DFT results

r²SCAN + spin-orbit coupling gives HfS2 in Fd-3m a valence-band split-off energy of 0.17 eV, an energy separation of the spin-split valence bands of 0.00 meV, a linear-in-k valence-band spin-splitting parameter of 0.00 eV Å, a conduction band spin-splitting energy of 0.00 meV and a conduction-band spin-splitting coefficient α of 0.00 eV Å.